Computed values

Crystal & Symmetry & Case & Theory & Remark & Result \\
\hline
sapphire (Al$_2$O$_3$) & - & calcium substituting for aluminum adjacent to titanium substituting for aluminum & r²SCAN & - & pair binding energy ((Ca$_{\mathrm{Al}}$–Ti$_{\mathrm{Al}}$)$^{2+}$ formed from Ca$_{\mathrm{Al}}^{+}$ + Ti$_{\mathrm{Al}}^{+}$, energy cost of separating the pair) -0.03 eV; pair binding energy ((Ca$_{\mathrm{Al}}$–Ti$_{\mathrm{Al}}$)$^{+}$ formed from Ca$_{\mathrm{Al}}^{0}$ + Ti$_{\mathrm{Al}}^{+}$, energy cost of separating the pair) 0.35 eV; pair binding energy ((Ca$_{\mathrm{Al}}$–Ti$_{\mathrm{Al}}$)$^{0}$ formed from Ca$_{\mathrm{Al}}^{-}$ + Ti$_{\mathrm{Al}}^{+}$, energy cost of separating the pair) 0.70 eV; pair binding energy ((Ca$_{\mathrm{Al}}$–Ti$_{\mathrm{Al}}$)$^{-}$ formed from Ca$_{\mathrm{Al}}^{-}$ + Ti$_{\mathrm{Al}}^{0}$, energy cost of separating the pair) 0.15 eV; pair binding energy ((Ca$_{\mathrm{Al}}$–Ti$_{\mathrm{Al}}$)$^{2-}$ formed from Ca$_{\mathrm{Al}}^{-}$ + Ti$_{\mathrm{Al}}^{-}$, energy cost of separating the pair) -0.34 eV \\
zincite (ZnO) & - & sodium substituting for zinc adjacent to sulfur substituting for oxygen & HSE & a level of Na_Zn may be missing & pair binding energy ((Na$_{\mathrm{Zn}}$–S$_{\mathrm{O}}$)$^{-}$ formed from Na$_{\mathrm{Zn}}^{-}$ + S$_{\mathrm{O}}^{0}$, energy cost of separating the pair) -0.17 eV \\
monoclinic ZrO$_2$ & - & lanthanum substituting for zirconium adjacent to nitrogen substituting for oxygen & HSE & the host may rearrange around La_Zr–N_O(+5); La_Zr–N_O(+5) may not be converged & pair binding energy ((La$_{\mathrm{Zr}}$–N$_{\mathrm{O}}$)$^{5+}$ formed from La$_{\mathrm{Zr}}^{0}$ + N$_{\mathrm{O}}^{5+}$, energy cost of separating the pair) 1.43 eV \\
4H-SiC & - & sulfur substituting for carbon adjacent to a silicon vacancy defect & HSE & S_C–v_Si can rearrange into a lower defect; v_Si can rearrange into a lower defect & pair binding energy ((S$_{\mathrm{C}}$–Vac$_{\mathrm{Si}}$)$^{+}$ formed from S$_{\mathrm{C}}^{2+}$ + Vac$_{\mathrm{Si}}^{-}$, energy cost of separating the pair) 3.49 eV; pair binding energy ((S$_{\mathrm{C}}$–Vac$_{\mathrm{Si}}$)$^{0}$ formed from S$_{\mathrm{C}}^{2+}$ + Vac$_{\mathrm{Si}}^{2-}$, energy cost of separating the pair) 4.58 eV; pair binding energy ((S$_{\mathrm{C}}$–Vac$_{\mathrm{Si}}$)$^{-}$ formed from S$_{\mathrm{C}}^{+}$ + Vac$_{\mathrm{Si}}^{2-}$, energy cost of separating the pair) 5.34 eV; pair binding energy ((S$_{\mathrm{C}}$–Vac$_{\mathrm{Si}}$)$^{2-}$ formed from S$_{\mathrm{C}}^{+}$ + Vac$_{\mathrm{Si}}^{3-}$, energy cost of separating the pair) 5.77 eV \\
InGaZnO4 & P2/m & Sn on In's site next to Zn on Ga's site, an ordered alloy & r²SCAN & - & pair binding energy ((Sn$_{\mathrm{In}}$–Zn$_{\mathrm{Ga}}$)$^{+}$ formed from Sn$_{\mathrm{In}}^{+}$ + Zn$_{\mathrm{Ga}}^{0}$, energy cost of separating the pair) 0.06 eV; pair binding energy ((Sn$_{\mathrm{In}}$–Zn$_{\mathrm{Ga}}$)$^{0}$ formed from Sn$_{\mathrm{In}}^{+}$ + Zn$_{\mathrm{Ga}}^{-}$, energy cost of separating the pair) 0.33 eV \\
alpha-quartz SiO2 & P3221 & C on O's site next to Hf on Si's site & PBE0 & C_O–Hf_Si(+1) may not be converged; the host may rearrange around C_O–Hf_Si(+1) & pair binding energy ((C$_{\mathrm{O}}$–Hf$_{\mathrm{Si}}$)$^{+}$ formed from C$_{\mathrm{O}}^{+}$ + Hf$_{\mathrm{Si}}^{0}$, energy cost of separating the pair) 0.92 eV \\
diamond (C) & - & boron on a lattice site adjacent to a vacancy & HSE & B_C–v_C(-3) may not be converged & pair binding energy ((B$_{\mathrm{C}}$–Vac$_{\mathrm{C}}$)$^{3-}$ formed from B$_{\mathrm{C}}^{-}$ + Vac$_{\mathrm{C}}^{2-}$, energy cost of separating the pair) -1.00 eV \\
beta-Si$_3$N$_4$ & P6$_3$/m & phosphorus substituting for silicon adjacent to a silicon antisite on the nitrogen site & r²SCAN & P_Si–Si_N(-2) can rearrange into a lower defect; P_Si–Si_N can rearrange into a lower defect & pair binding energy ((P$_{\mathrm{Si}}$–Si$_{\mathrm{N}}$)$^{2-}$ formed from P$_{\mathrm{Si}}^{-}$ + Si$_{\mathrm{N}}^{-}$, energy cost of separating the pair) 3.47 eV \\
β-Ga$_2$O$_3$ & - & lithium substituting for gallium adjacent to nitrogen substituting for oxygen & r²SCAN & - & pair binding energy ((Li$_{\mathrm{Ga}}$–N$_{\mathrm{O}}$)$^{3+}$ formed from Li$_{\mathrm{Ga}}^{+}$ + N$_{\mathrm{O}}^{2+}$, energy cost of separating the pair) 3.71 eV; pair binding energy ((Li$_{\mathrm{Ga}}$–N$_{\mathrm{O}}$)$^{2+}$ formed from Li$_{\mathrm{Ga}}^{0}$ + N$_{\mathrm{O}}^{2+}$, energy cost of separating the pair) 3.03 eV; pair binding energy ((Li$_{\mathrm{Ga}}$–N$_{\mathrm{O}}$)$^{+}$ formed from Li$_{\mathrm{Ga}}^{0}$ + N$_{\mathrm{O}}^{+}$, energy cost of separating the pair) 2.32 eV; pair binding energy ((Li$_{\mathrm{Ga}}$–N$_{\mathrm{O}}$)$^{0}$ formed from Li$_{\mathrm{Ga}}^{-}$ + N$_{\mathrm{O}}^{+}$, energy cost of separating the pair) 1.55 eV; pair binding energy ((Li$_{\mathrm{Ga}}$–N$_{\mathrm{O}}$)$^{2-}$ formed from Li$_{\mathrm{Ga}}^{2-}$ + N$_{\mathrm{O}}^{0}$, energy cost of separating the pair) -0.27 eV; pair binding energy ((Li$_{\mathrm{Ga}}$–N$_{\mathrm{O}}$)$^{3-}$ formed from Li$_{\mathrm{Ga}}^{2-}$ + N$_{\mathrm{O}}^{-}$, energy cost of separating the pair) -1.54 eV \\
bixbyite In$_2$O$_3$ & Ia-3 & titanium substituting for indium adjacent to zinc substituting for indium & HSE & - & pair binding energy (Fermi energy at mid-gap, energy cost of separating the pair) 0.50 eV; pair binding energy (Fermi energy at the conduction band edge, energy cost of separating the pair) 0.50 eV; pair binding energy (neutral defects, energy cost of separating the pair) 2.29 eV \\
monoclinic HfO$_2$ & - & carbon substituting for oxygen adjacent to the lithium interstitial & PBE0 & - & pair binding energy ((C$_{\mathrm{O}}$–Li$_{\mathrm{i}}$)$^{+}$ formed from C$_{\mathrm{O}}^{0}$ + Li$_{\mathrm{i}}^{+}$, energy cost of separating the pair) 0.48 eV; pair binding energy ((C$_{\mathrm{O}}$–Li$_{\mathrm{i}}$)$^{0}$ formed from C$_{\mathrm{O}}^{-}$ + Li$_{\mathrm{i}}^{+}$, energy cost of separating the pair) 0.70 eV; pair binding energy ((C$_{\mathrm{O}}$–Li$_{\mathrm{i}}$)$^{-}$ formed from C$_{\mathrm{O}}^{2-}$ + Li$_{\mathrm{i}}^{+}$, energy cost of separating the pair) 0.84 eV \\
α-quartz GeO$_2$ & - & silicon substituting for germanium adjacent to yttrium substituting for germanium & PBE0 & Si_Ge–Y_Ge can rearrange into a lower defect; the host may rearrange around Si_Ge–Y_Ge(+2); Y_Ge can rearrange into a lower defect; the host may rearrange around Y_Ge(+2); a lower state of Y_Ge(+2) may be missing & pair binding energy ((Si$_{\mathrm{Ge}}$–Y$_{\mathrm{Ge}}$)$^{2+}$ formed from Si$_{\mathrm{Ge}}^{0}$ + Y$_{\mathrm{Ge}}^{2+}$, energy cost of separating the pair) 0.05 eV \\
wurtzite GaN & - & calcium substituting for gallium adjacent to the fluorine interstitial & HSE & Ca_Ga–F_i can rearrange into a lower defect; F_i can rearrange into a lower defect & pair binding energy ((Ca$_{\mathrm{Ga}}$–F$_{\mathrm{i}}$)$^{-}$ formed from Ca$_{\mathrm{Ga}}^{-}$ + F$_{\mathrm{i}}^{0}$, energy cost of separating the pair) 0.90 eV; pair binding energy ((Ca$_{\mathrm{Ga}}$–F$_{\mathrm{i}}$)$^{2-}$ formed from Ca$_{\mathrm{Ga}}^{-}$ + F$_{\mathrm{i}}^{-}$, energy cost of separating the pair) 0.26 eV \\
diamond cubic Si & Fd-3m & Te on Si's site next to interstitial C & HSE & the host may rearrange around Te_Si–C_i(+1) & pair binding energy ((Te$_{\mathrm{Si}}$–C$_{\mathrm{i}}$)$^{+}$ formed from Te$_{\mathrm{Si}}^{+}$ + C$_{\mathrm{i}}^{0}$, energy cost of separating the pair) 1.24 eV \\
hexagonal La$_2$O$_3$ & - & silicon substituting for lanthanum adjacent to silicon substituting for lanthanum & r²SCAN & the host may rearrange around Si_La–Si_La(-2) & pair binding energy ((Si$_{\mathrm{La}}$–Si$_{\mathrm{La}}$)$^{2-}$ formed from Si$_{\mathrm{La}}^{-}$ + Si$_{\mathrm{La}}^{-}$, energy cost of separating the pair) 0.76 eV \\
ZrHfO$_4$ & Pc & lanthanum substituting for hafnium adjacent to yttrium substituting for zirconium, ordered alloy phase & PBE0 & the host may rearrange around La_Hf–Y_Zr(+1); the host may rearrange around La_Hf(+1) & pair binding energy ((La$_{\mathrm{Hf}}$–Y$_{\mathrm{Zr}}$)$^{+}$ formed from La$_{\mathrm{Hf}}^{+}$ + Y$_{\mathrm{Zr}}^{0}$, energy cost of separating the pair) 0.71 eV \\